Calculated properties

Within r2SCAN meta-GGA, a nitrogen atom occupying an oxygen site in non-crystalline Hf33.33O66.67 (at.%) (site-averaged, E_F at the VBM, chemical potentials referenced to molecular N2 and O2) (remark: the same calculation in HSE06 failed its lab check; a learned potential made the glass) is found to have a formation energy (charge +1) of 4.05 eV, a formation energy (charge 0) of 5.25 eV and a formation energy (charge -1) of 6.42 eV.